{"compound": "Sn4Ag4Sr3", "space_group": "Immm, No. 71", "method": "r2SCAN+rVV10", "cell volume V (22 atoms) [Å³]": 568.5, "volume per atom [Å³]": 25.84}
{"compound": "FeSi-type RuSi", "space_group": "P213, No. 198", "method": "SevenNet-0 (machine-learned potential)", "cell volume V [Å³]": 103.7, "number of formula units Z": 4, "volume per atom [Å³]": 12.96}
{"compound": "chalcopyrite InAgSe2", "space_group": "I-42d, No. 122", "method": "GGA-PBEsol", "cell volume V (Z = 4) [Å³]": 436.1, "volume per atom [Å³]": 27.26}
{"compound": "SnGeSbGaSe5", "space_group": "P3m1, No. 156", "method": "rVV10", "cell volume V (Z = 1) [Å³]": 231.2}
{"compound": "body-centered tetragonal In", "method": "r²SCAN", "cell volume V [Å³]": 53.05, "number of atoms in the cell": 2, "volume per atom [Å³]": 26.53}
{"compound": "N2TeS2Cl2", "space_group": "C2/c, No. 15", "method": "r2SCAN+D4", "cell volume V (56 atoms) [Å³]": 1288}
{"compound": "CuPdBa2P2", "space_group": "P-6m2, No. 187", "method": "GGA-PBEsol", "cell volume V [Å³]": 138.1, "number of atoms in the cell": 6}
{"compound": "VTiGe4", "space_group": "F222, No. 22", "method": "revPBE", "cell volume V (Z = 4) [Å³]": 385.5}
{"compound": "BeGePAs", "space_group": "R3m, No. 160", "method": "PET-OMat-S (machine-learned potential)", "cell volume V (hexagonal axes) [Å³]": 227.3, "number of atoms in the cell": 12}
{"compound": "WMoSe2Te2", "space_group": "P-6m2", "method": "PBE+D3(BJ)", "cell volume V [Å³]": 131.2, "number of formula units Z": 1}
{"compound": "Pb3GeTe12", "space_group": "I4/mmm, No. 139", "method": "GGA-PBEsol", "cell volume V (32 atoms) [Å³]": 1005, "volume per atom [Å³]": 31.40}
{"compound": "Ge3SnO6", "space_group": "R-3, No. 148", "method": "r²SCAN", "remark": "doubtful", "cell volume V (hexagonal axes, 30 atoms) [Å³]": 367.8, "volume per atom [Å³]": 12.26}
{"compound": "SnPbSTe", "space_group": "Cm, No. 8", "method": "SevenNet-0 (machine-learned potential)", "cell volume V [Å³]": 241.6, "number of atoms in the cell": 8}
{"compound": "GaBiTeO6", "space_group": "P312, No. 149", "method": "HSE", "cell volume V [Å³]": 115.3, "number of atoms in the cell": 9, "volume per atom [Å³]": 12.81}
{"compound": "BiTaK2O6", "space_group": "P4/mmm, No. 123", "method": "DFT-LDA", "cell volume V (Z = 1) [Å³]": 134.1}
{"compound": "Al4Hf3B2", "space_group": "R32, No. 155", "method": "GGA-PBEsol", "cell volume V (hexagonal axes) [Å³]": 403.6, "number of atoms in the cell": 27, "volume per atom [Å³]": 14.95}